Calculations on a Zr antisite on the Pd site (Zr_Pd) in bismuth palladium zirconium oxide Bi2PdZrO6 (space group C2, No. 5) (in the growth that favours it most) with r2SCAN with HSE06 band edges (remark: further charges may be stable) yield a formation energy with Fermi level at valence band top (charge +2) of -0.83 eV and a formation energy with Fermi level at valence band top (charge +1) of 0.93 eV.
Calculations on O 1s core-level photoemission in yttrium scandium oxide YScO3 (space group Pnma, No. 62) (reference: IrO2, in space group 136) with DFT-r2SCAN yield a binding energy from the valence band top of 527.55 eV, a binding energy shift of -2.45 eV, an initial state part of the shift of -4.03 eV and a screening part of the shift of 1.58 eV.
Calculations on Cd on Cu's site in wurtzite-stannite Cu2CdGeS4 (space group Pmn21) with r2SCAN with HSE06 band edges (remark: further charges may be stable) yield a transition level above valence band (+1/0) of 1.65 eV and a transition level below conduction band (+1/0) of 0.02 eV.
Calculations on a Sr antisite on the Dy site (Sr_Dy) in strontium dysprosium niobium oxide Sr2DyNbO6 (space group P21/c, No. 14) with r2SCAN with HSE06 band edges yield an emission width at 300 K (electron capture at charge 0) of 0.76 eV.
Calculations on intermetallic Ag3PdNi (space group P2/m, No. 10) (at 8 GPa) with DFT-PBEsol yield a lowest optical phonon at the zone centre (negative if imaginary) of 58.66 cm⁻¹.
With r2SCAN with HSE06 band edges, we obtain for a Cl-on-O substitution (Cl_O) in orthorhombic-I ZrO2 (space group Pbca, No. 61) (site 8c at 0.13 0.71 0.37) (remark: further charges may be stable) a unpaired electrons (charge +1) of 0.00 and a unpaired electrons (charge 0) of 1.
Calculations on MgRh6B5 (space group C2/m) with DFT-r2SCAN yield a states at the Fermi level of 0.22 per eV per atom.
With r2SCAN+U, we obtain for the cesium rubidium vanadium fluoride Cs2RbVF6 (space group R-3m, No. 166) a distance to the next valence band of its spin of 0.00 eV.
Calculations on interstitial F in Zn4TeSe3 (space group R3m) with DFT-r2SCAN yield a binding energy of one added F atom of 2.04 eV, a volume that one added F atom takes up of 3.7 Å³ and a change of the cell's net moment with one F atom added of 0.00 μB.
Calculations on C10H9ClN2O4 (space group P21, No. 4) with r2SCAN+rVV10 shifted to the HSE06 gap yield a refractive index at 589 nm (along b) of 1.60, a refractive index at 589 nm (at 28° from c) of 1.86 and a refractive index at 589 nm (at 44° from a) of 1.97.
Calculations on N-Nb2O5 (space group C2/m) with M08-SO yield a calculated smallest direct gap of 6.726 eV. Measurements on Nb2O5 (orthorhombic, Pbam) find a band gap of 3.5 eV.
With DFT (LDA), we obtain for a C-on-P substitution (C_P) (site 2 of 3) in In6P5As (space group P-4m2, No. 115) (1 in 10) (remark: doubtful: it includes the strain energy of another functional's geometry) a substitution energy of 3.49 eV.
With r2SCAN+rVV10 with HSE06 band edges, we obtain for AlGa3N4(010) [Cm] [wurtzite (11-20)] on Bi2O2Se(112) [I4/mmm] a valence offset (film less substrate) of -0.626 eV and a conduction offset (film less substrate) of 2.16 eV.
With r2SCAN+rVV10 with HSE06 band edges, we obtain for Pm-3m SrTiO3(110) on P21/c La2Si2O7(011) a valence offset (film less substrate) of -0.17 eV and a conduction offset (film less substrate) of -3.78 eV.
With DFT-HSE06, we obtain for the thallium lanthanum indium chloride TlLaIn2Cl6 (space group R3, No. 146) a calculated band gap of 3.75 eV.
Calculations on the strontium silver selenide SrAg2Se2 (space group P-3m1, No. 164) with r2SCAN+rVV10 yield a shear modulus of 18.7 GPa, a Young's modulus of 50.4 GPa, a Poisson ratio of 0.35, a density of 6.29 g/cm³, a hydrostatic bulk modulus of 56.0 GPa and a universal anisotropy index of 0.52.
Calculations on CsKPtH2 (space group R3m) with r2SCAN+rVV10 shifted to the HSE06 gap yield an onset of direct absorption at 1 per μm of 3.40 eV, a calculated onset above band gap of 0.17 eV, an onset of direct absorption at 10 per μm of 3.53 eV, a direct absorption at 589 nm of 0.00 per μm and an efficiency of an ideal solar cell 0.5 μm thick by direct absorption of 1.6 %.
Calculations on Tl2HgPaBr6 (space group P1) with r2SCAN+rVV10 yield an energy above hull of 80 meV/atom, a cohesive energy of 3.30 eV/atom, a density of 6.08 g/cm³ and a formation energy with spin-orbit coupling of -1.139 eV/atom.
With DFT-r2SCAN, we obtain for intermetallic ScMg3Ag2 (space group Pmc21, No. 26) a formation energy of -0.16 eV/atom.
With AMSET without the carriers' screening of phonons (r2SCAN's bands fitted to HSE06's, with spin-orbit coupling), we obtain for the zirconium selenide ZrSe2 (space group P-3m1, No. 164) (temperature: 300, bands: hse06, carriers: electrons, doping: 19) a mobility of electrons at 300 K by AMSET of 48 cm²/(V s), a mobility of electrons at 300 K by AMSET along the second-best axis of 60 cm²/(V s), a share of polar phonons in the pure crystal's scattering of electrons at 300 K of 97 %, a rate at which polar phonons scatter electrons in the pure crystal at 300 K of 77.1 per ps, a mobility with 10¹⁹ electrons per cm³ at 300 K by AMSET of 39 cm²/(V s) and a conductivity with 10¹⁹ electrons per cm³ at 300 K by AMSET of 62 S/cm.
With r2SCAN with HSE06 band edges, we obtain for a Cl-on-O substitution (Cl_O) in strontium tin oxide Sr2SnO4 (space group Cmce, No. 64) (site 8f at 0 0.16 0.05, in the growth that favours it most) a formation energy with Fermi level at valence band top (charge +1) of -1.40 eV and a formation energy with Fermi level at valence band top (charge -1) of 7.40 eV.
With DFT-r2SCAN, we obtain for the hafnium titanium arsenide Hf3TiAs4 (space group P3m1, No. 156) a shear modulus of 74.4 GPa, a Young's modulus of 188 GPa, a Poisson ratio of 0.26, a density of 9.56 g/cm³, a hydrostatic bulk modulus of 131 GPa and a universal anisotropy index of 0.86.
Calculations on the calcium titanium oxide Ca2TiO4 (space group I4/mmm, No. 139) with DFT-HSE06 yield a calculated smallest direct gap of 3.798 eV.
Calculations on Mg7SiN6 (space group Ibam, No. 72) with DFT-r2SCAN yield a bulk modulus of 130 GPa.
Calculations on Ca3Ge2P4 (space group P21/c, No. 14) with DFT-r2SCAN yield a nearest neighbours (Ge–P) of 2.29 Å and a nearest neighbours (Ca–P) of 2.90 Å.
Calculations on the lead hafnium oxide PbHfO3 (space group Ima2, No. 46) with DFT-r2SCAN yield a lowest optical phonon at the zone centre (negative if imaginary) of 33.98 cm⁻¹.
With r2SCAN+rVV10, we obtain for the bismuth telluride Bi2Te3 (space group R-3c, No. 167) a calculated band gap of 0.61 eV. In experiments on Bi2Te3 (trigonal, R-3m), the band gap is 0.13 eV.
With the Bethe-Salpeter equation (on r2SCAN's bands), we obtain for the thallium lead chromium oxide Tl2PbCr2O8 (space group R-3m, No. 166) a binding energy of the lowest singlet exciton by the Bethe-Salpeter equation of 0.870 eV, a height of the lowest singlet exciton above the lowest triplet of 365.9 meV, a best-polarised oscillator strength of the first bright exciton of 0.9 per nm³, a total oscillator strength of the first bright exciton of 0.58 per nm³, a separation of the lowest singlet from the first that isn't dark of 63 meV and a height of the first bright exciton above the lowest singlet of 63 meV.
Calculations on intermetallic La2Cu7Zn3 (space group P2/m, No. 10) with DFT-r2SCAN yield a permittivity at 633 nm (ε1) of -11 and a permittivity at 633 nm (ε2) of 8.2.
Calculations on Y2CoGa3 (space group Cm) with DFT-PBEsol yield a lowest optical phonon at the zone centre (negative if imaginary) of 76.91 cm⁻¹, an electron-phonon coupling constant λ of 0.628 and an electrons' mean free path at 300 K of 2.895 nm.
With DFT-r2SCAN, we obtain for the rhodium platinum boride Rh3Pt2B2 (space group C2/m, No. 12) a calculated band gap of 0.00 eV.
With r2SCAN+D4, we obtain for rock-salt LiCl (space group Fm-3m, No. 225) a static dielectric constant of 11.6. As measured, it has a static permittivity of 11.9.